r2SCAN meta-GGA gives SrZn2Si2 [P4/nmm] an E_hull of 41 meV/atom, a cohesive energy of 3.13 eV per atom, a density of states at the Fermi energy of 0.20 per eV per atom, an unrenormalized Sommerfeld coefficient γ_0 of 2.30 mJ/(mol K²) and a calculated density of 4.79 g/cm³.
r2SCAN meta-GGA gives Sr2Rh2O7 [Fd-3m, No. 227] an E_hull of 79 meV/atom, a cohesive energy of 4.73 eV per atom, a density of states at the Fermi energy of 0.54 per eV per atom, an unrenormalized Sommerfeld coefficient γ_0 of 14.0 mJ/(mol K²) and a calculated density of 5.76 g/cm³.
r2SCAN meta-GGA predicts that Hf6VRh5 [Pmmn, No. 59] has an E_hull of 46 meV/atom, a cohesive energy of 6.59 eV per atom, a density of states at the Fermi energy of 0.47 per eV per atom, an unrenormalized Sommerfeld coefficient γ_0 of 13.3 mJ/(mol K²), a calculated density of 12.92 g/cm³ and a formation enthalpy with spin-orbit coupling of -0.761 eV per atom.
r2SCAN meta-GGA predicts that Hf5TaRh4 [P4/mmm, No. 123] has an E_hull of 46 meV/atom, a cohesive energy of 6.87 eV per atom, a density of states at the Fermi energy of 0.66 per eV per atom, an unrenormalized Sommerfeld coefficient γ_0 of 15.7 mJ/(mol K²), a calculated density of 13.92 g/cm³ and a formation enthalpy with spin-orbit coupling of -0.721 eV per atom.
r2SCAN meta-GGA predicts that Y2Ru3Si [P63/mmc, No. 194] has an E_hull of 81 meV/atom, a cohesive energy of 5.82 eV per atom, a density of states at the Fermi energy of 0.62 per eV per atom, an unrenormalized Sommerfeld coefficient γ_0 of 8.76 mJ/(mol K²) and a calculated density of 8.09 g/cm³.
r2SCAN+rVV10 gives Ba3PAt2 [C2/m] an E_hull of 0.0 meV/atom, a density of states at the Fermi energy of 0.49 per eV per atom, an unrenormalized Sommerfeld coefficient γ_0 of 6.90 mJ/(mol K²), a calculated density of 5.69 g/cm³ and a formation enthalpy with spin-orbit coupling of -1.463 eV per atom.
r2SCAN meta-GGA predicts that LaFe2Al9 [I41/amd] has an E_hull of 28 meV/atom, a cohesive energy of 4.09 eV per atom, a density of states at the Fermi energy of 0.47 per eV per atom, an unrenormalized Sommerfeld coefficient γ_0 of 13.4 mJ/(mol K²) and a calculated density of 4.21 g/cm³.
r2SCAN meta-GGA predicts that PdPt14Sb [Cmmm, No. 65] has an E_hull of 18 meV/atom, a cohesive energy of 5.45 eV per atom, a density of states at the Fermi energy of 1.05 per eV per atom, an unrenormalized Sommerfeld coefficient γ_0 of 39.4 mJ/(mol K²), a calculated density of 19.5 g/cm³ and a formation enthalpy with spin-orbit coupling of -0.045 eV per atom.
r2SCAN+rVV10 predicts that Y6Bi2AsTe3 [C2/m, No. 12] has an E_hull of 18 meV/atom, a cohesive energy of 4.97 eV per atom, a density of states at the Fermi energy of 0.35 per eV per atom, an unrenormalized Sommerfeld coefficient γ_0 of 9.8 mJ/(mol K²), a calculated density of 6.72 g/cm³ and a formation enthalpy with spin-orbit coupling of -1.481 eV per atom.
r2SCAN meta-GGA gives Au4In3Ga [P2/c, No. 13] an E_hull of 49 meV/atom, a cohesive energy of 3.18 eV per atom, a density of states at the Fermi energy of 0.31 per eV per atom, an unrenormalized Sommerfeld coefficient γ_0 of 5.92 mJ/(mol K²), a calculated density of 11.92 g/cm³ and a formation enthalpy with spin-orbit coupling of -0.216 eV per atom.
r2SCAN meta-GGA gives Pt2Sb [C2/m, No. 12] an E_hull of 64 meV/atom, a cohesive energy of 4.91 eV per atom, a density of states at the Fermi energy of 0.50 per eV per atom, an unrenormalized Sommerfeld coefficient γ_0 of 3.51 mJ/(mol K²), a calculated density of 15.38 g/cm³ and a formation enthalpy with spin-orbit coupling of -0.230 eV per atom.
r2SCAN meta-GGA predicts that LaInAl [Immm, No. 71] has an E_hull of 19 meV/atom, a cohesive energy of 3.89 eV per atom, a density of states at the Fermi energy of 0.49 per eV per atom, an unrenormalized Sommerfeld coefficient γ_0 of 3.48 mJ/(mol K²) and a calculated density of 5.63 g/cm³.
r2SCAN meta-GGA gives Ba2Zn5Al3 [P-4m2, No. 115] an E_hull of 59 meV/atom, a cohesive energy of 2.44 eV per atom, a density of states at the Fermi energy of 0.56 per eV per atom, an unrenormalized Sommerfeld coefficient γ_0 of 13.3 mJ/(mol K²) and a calculated density of 5.05 g/cm³.
r2SCAN meta-GGA predicts that SrAgSi2 [Cmcm] has an E_hull of 45 meV/atom, a cohesive energy of 3.85 eV per atom, a density of states at the Fermi energy of 0.24 per eV per atom, an unrenormalized Sommerfeld coefficient γ_0 of 2.28 mJ/(mol K²) and a calculated density of 4.93 g/cm³.
r2SCAN meta-GGA gives BaMg2Si [P4/nmm, No. 129] an E_hull of 84 meV/atom, a cohesive energy of 2.80 eV per atom, a density of states at the Fermi energy of 0.22 per eV per atom, an unrenormalized Sommerfeld coefficient γ_0 of 2.12 mJ/(mol K²) and a calculated density of 3.15 g/cm³.
r2SCAN meta-GGA predicts that MnCu5Ge2 [P4/mmm] has an E_hull of 57 meV/atom, a cohesive energy of 3.79 eV per atom, a density of states at the Fermi energy of 0.29 per eV per atom, an unrenormalized Sommerfeld coefficient γ_0 of 5.52 mJ/(mol K²) and a calculated density of 8.43 g/cm³.
r2SCAN meta-GGA predicts that Th8In [I4/mmm, No. 139] has an E_hull of 48 meV/atom, a cohesive energy of 5.60 eV per atom, a density of states at the Fermi energy of 1.33 per eV per atom, an unrenormalized Sommerfeld coefficient γ_0 of 28.26 mJ/(mol K²), a calculated density of 11.44 g/cm³ and a formation enthalpy with spin-orbit coupling of -0.041 eV per atom.
r2SCAN meta-GGA gives Ba2MgRh2 [Immm] an E_hull of 65 meV/atom, a cohesive energy of 3.59 eV per atom, a density of states at the Fermi energy of 0.34 per eV per atom, an unrenormalized Sommerfeld coefficient γ_0 of 4.00 mJ/(mol K²) and a calculated density of 6.47 g/cm³.
r2SCAN meta-GGA gives MnIr2Pt [P4/mmm, No. 123] an E_hull of 97 meV/atom, a cohesive energy of 6.07 eV per atom, a density of states at the Fermi energy of 0.68 per eV per atom, an unrenormalized Sommerfeld coefficient γ_0 of 6.40 mJ/(mol K²), a calculated density of 18.48 g/cm³ and a formation enthalpy with spin-orbit coupling of -0.283 eV per atom.
r2SCAN meta-GGA gives PrFeGe3 [I4mm, No. 107] an E_hull of 56 meV/atom, a density of states at the Fermi energy of 0.30 per eV per atom, an unrenormalized Sommerfeld coefficient γ_0 of 3.55 mJ/(mol K²), a calculated density of 7.29 g/cm³ and a total magnetization excluding 4f moments of 1.06 μB per formula unit.
r2SCAN meta-GGA gives Ti10CoSb5 [I422, No. 97] an E_hull of 5 meV/atom, a cohesive energy of 4.57 eV per atom, a density of states at the Fermi energy of 0.76 per eV per atom, an unrenormalized Sommerfeld coefficient γ_0 of 28.6 mJ/(mol K²), a calculated density of 6.67 g/cm³ and a formation enthalpy with spin-orbit coupling of -0.546 eV per atom.
r2SCAN meta-GGA gives Y3Mg2Ga [P-3m1] an E_hull of 44 meV/atom, a cohesive energy of 3.40 eV per atom, a density of states at the Fermi energy of 0.81 per eV per atom, an unrenormalized Sommerfeld coefficient γ_0 of 11.52 mJ/(mol K²) and a calculated density of 4.16 g/cm³.
r2SCAN meta-GGA predicts that Ta6Nb [R-3, No. 148] has an E_hull of 7 meV/atom, a cohesive energy of 7.74 eV per atom, a density of states at the Fermi energy of 1.24 per eV per atom, an unrenormalized Sommerfeld coefficient γ_0 of 20.44 mJ/(mol K²), a calculated density of 15.49 g/cm³ and a formation enthalpy with spin-orbit coupling of -0.003 eV per atom.
r2SCAN meta-GGA gives Sc2IrPt3Si4 [P-4m2, No. 115] an E_hull of 33 meV/atom, a cohesive energy of 6.14 eV per atom, a density of states at the Fermi energy of 0.38 per eV per atom, an unrenormalized Sommerfeld coefficient γ_0 of 9.0 mJ/(mol K²), a calculated density of 10.15 g/cm³ and a formation enthalpy with spin-orbit coupling of -1.040 eV per atom.